First-principles data

r²SCAN run on B2 Cd2 O5 (P-1) finished: vibrational entropy (50 K) = 16.2 J/(mol K), vibrational entropy (100 K) = 52.2 J/(mol K), vibrational entropy (200 K) = 118.8 J/(mol K), vibrational entropy (298 K) = 171.9 J/(mol K), vibrational entropy (600 K) = 291.6 J/(mol K), vibrational entropy (1000 K) = 394.2 J/(mol K)
PBEsol+DMFT run on TaVTi4Ga2 (I4/mmm), +2% biaxial strain in the (001) plane finished: electronic heat capacity coefficient γ = 66.688 mJ/(mol K²)
r²SCAN run on ordered Mg₂Si₀.₅Ge₀.₅ (R-3m) finished: lowest optical phonon at the zone centre (negative if imaginary) = 111.6 cm⁻¹, mean linear thermal expansion coefficient at 300 K = 13.85 10⁻⁶/K, thermal expansion coefficient across the c axis at 300 K = 14.02 10⁻⁶/K, thermal expansion coefficient along the c axis at 300 K = 13.49 10⁻⁶/K, mean Grüneisen parameter at 300 K = 1.355, heat capacity at constant pressure at 300 K = 69.24 J/(mol K)
r²SCAN run on Al1 Si1 Y2 (P2₁/m) finished: energy above hull = 5 meV/atom, cohesive energy = 4.86 eV/atom, states at Fermi level = 0.35 per eV per atom, unenhanced Sommerfeld coefficient = 3.32 mJ/(mol K²), density = 4.11 g/cm³
r²SCAN run on TaVGe (P-62m) finished: energy above hull = 43 meV/atom, cohesive energy = 5.93 eV/atom, states at Fermi level = 0.20 per eV per atom, unenhanced Sommerfeld coefficient = 1.44 mJ/(mol K²), density = 10.98 g/cm³, formation energy with spin-orbit coupling = -0.429 eV/atom
r²SCAN+U run on Fe2 Ni1 O9 Sr3 (P-3m1) finished: energy above hull = 34 meV/atom, states at Fermi level = 0.22 per eV per atom, unenhanced Sommerfeld coefficient = 8.0 mJ/(mol K²), density = 5.69 g/cm³
r²SCAN run on CuS2 (R-3m) finished: energy above hull = 42 meV/atom, cohesive energy = 3.42 eV/atom, states at Fermi level = 0.43 per eV per atom, unenhanced Sommerfeld coefficient = 3.03 mJ/(mol K²), density = 4.11 g/cm³ [lab value: CuS2 (pyrite type, Pa-3): density = 4.24 g/cm³]
r²SCAN run on O12 Te1 Tl6 (R-3) finished: isochoric heat capacity (50 K) = 101 J/(mol K), isochoric heat capacity (100 K) = 198 J/(mol K), isochoric heat capacity (200 K) = 323 J/(mol K), isochoric heat capacity (298 K) = 388 J/(mol K), isochoric heat capacity (600 K) = 448 J/(mol K), isochoric heat capacity (1000 K) = 464 J/(mol K)
PBEsol+DMFT run on PtRhAl2 (I-4m2) finished: electronic heat capacity coefficient γ = 4.028 mJ/(mol K²)
r²SCAN run on Cd1 Ge1 Pt2 (Pmmn) finished: energy above hull = 0.0 meV/atom, cohesive energy = 4.54 eV/atom, states at Fermi level = 0.28 per eV per atom, unenhanced Sommerfeld coefficient = 2.60 mJ/(mol K²), density = 13.01 g/cm³, formation energy with spin-orbit coupling = -0.431 eV/atom
PET-MAD, harmonic, on a structure that the potential relaxed and DFT didn't run on CaAuGaO4 (P21/c) finished: ratio of the lowest phonon gap's upper edge to its lower (1 if there is no gap) by a learned potential = 1.03, zero-point energy by a learned potential = 63.9 meV per atom, vibrational entropy at 298 K by a learned potential = 141.4 J/(mol K)
r²SCAN+rVV10 run on Br6 Cs2 Hg1 Te1 (Fm-3m) finished: energy above hull = 95 meV/atom, cohesive energy = 2.44 eV/atom, states at Fermi level = 0.03 per eV per atom, unenhanced Sommerfeld coefficient = 0.8 mJ/(mol K²), density = 4.81 g/cm³, formation energy with spin-orbit coupling = -1.068 eV/atom
r²SCAN run on Cu1 Hf2 Nb1 (P4/mmm) finished: energy above hull = 107 meV/atom, cohesive energy = 5.77 eV/atom, states at Fermi level = 1.05 per eV per atom, unenhanced Sommerfeld coefficient = 9.88 mJ/(mol K²), density = 11.62 g/cm³, formation energy with spin-orbit coupling = -0.011 eV/atom
r²SCAN run on Co2 Ga1 Se4 (Fd-3m) finished: energy above hull = 55 meV/atom, cohesive energy = 3.62 eV/atom, states at Fermi level = 0.26 per eV per atom, unenhanced Sommerfeld coefficient = 4.34 mJ/(mol K²), density = 6.30 g/cm³
r²SCAN+rVV10 run on Ga1 Hg1 I1 (P3m1) finished: energy above hull = 92 meV/atom, cohesive energy = 1.90 eV/atom, states at Fermi level = 0.03 per eV per atom, unenhanced Sommerfeld coefficient = 0.21 mJ/(mol K²), density = 7.05 g/cm³, formation energy with spin-orbit coupling = -0.139 eV/atom
r²SCAN run on TiW (P21/m) finished: energy above hull = 79 meV/atom, cohesive energy = 6.30 eV/atom, states at Fermi level = 1.34 per eV per atom, unenhanced Sommerfeld coefficient = 6.32 mJ/(mol K²), density = 11.93 g/cm³, formation energy with spin-orbit coupling = 0.034 eV/atom